First-principles data

Y2VMoSi2C (space group No. 8)
functional: r2SCAN
energy above hull: 18 meV/atom
cohesive energy: 5.77 eV/atom
states at Fermi level: 0.41 per eV per atom
unenhanced Sommerfeld coefficient: 6.72 mJ/(mol K²)
density: 5.43 g/cm³

Ag6Sn5 (space group No. 15)
functional: r2SCAN
energy above hull: 94 meV/atom
cohesive energy: 2.95 eV/atom
states at Fermi level: 0.36 per eV per atom
unenhanced Sommerfeld coefficient: 9.2 mJ/(mol K²)
density: 8.36 g/cm³
formation energy with spin-orbit coupling: 0.097 eV/atom

Zr4TiNb3Ge4 (space group No. 121)
functional: PBEsol+DMFT
electronic heat capacity coefficient γ: 22.34 mJ/(mol K²)

ScHfCo4 (space group No. 216)
functional: r²SCAN, quasi-harmonic to first order, at constant pressure, with the electrons' part, if any
heat capacity at constant pressure at 300 K by r2SCAN: 145.2 J/(mol K)

IrRu3 (space group No. 65)
functional: PBEsol+DMFT
electronic heat capacity coefficient γ: 10.280 mJ/(mol K²)

NbPd3Se4 (space group P-43m)
functional: r²SCAN+rVV10
energy above hull: 145 meV/atom
cohesive energy: 4.32 eV/atom
states at Fermi level: 1.22 per eV per atom
unenhanced Sommerfeld coefficient: 22.96 mJ/(mol K²)
density: 6.21 g/cm³

Ta0.61Ti0.39O2.305 glass
functional: r²SCAN+rVV10
remark: a learned potential made the glass
vibrational entropy at 300 K: 2.30 k_B per atom
zero-point energy: 73.1 meV/atom

γ-brass Cu9Ga4
functional: r2SCAN
energy above hull: 0.0 meV/atom
cohesive energy: 3.69 eV/atom
states at Fermi level: 0.21 per eV per atom
unenhanced Sommerfeld coefficient: 6.4 mJ/(mol K²)
density: 8.73 g/cm³

cubic BiMn7O12
functional: r2SCAN
energy above hull: 32 meV/atom
cohesive energy: 4.91 eV/atom
states at Fermi level: 0.16 per eV per atom
unenhanced Sommerfeld coefficient: 7.4 mJ/(mol K²)
density: 6.33 g/cm³
formation energy with spin-orbit coupling: -1.938 eV/atom

YNiRhB2C (space group No. 119)
functional: r2SCAN
energy above hull: 0.0 meV/atom
cohesive energy: 6.37 eV/atom
states at Fermi level: 0.18 per eV per atom
unenhanced Sommerfeld coefficient: 2.58 mJ/(mol K²)
density: 6.86 g/cm³

CuAlS2 (space group P-4m2)
functional: r2SCAN
isochoric heat capacity (50 K): 20.4 J/(mol K)
isochoric heat capacity (100 K): 44.8 J/(mol K)
isochoric heat capacity (200 K): 74.4 J/(mol K)
isochoric heat capacity (298 K): 86.4 J/(mol K)
isochoric heat capacity (600 K): 96.0 J/(mol K)
isochoric heat capacity (1000 K): 98.4 J/(mol K)

Sc4In2O9 (space group No. 165)
functional: r2SCAN
isochoric heat capacity (50 K): 28 J/(mol K)
isochoric heat capacity (100 K): 102 J/(mol K)
isochoric heat capacity (200 K): 226 J/(mol K)
isochoric heat capacity (298 K): 290 J/(mol K)
isochoric heat capacity (600 K): 350 J/(mol K)
isochoric heat capacity (1000 K): 364 J/(mol K)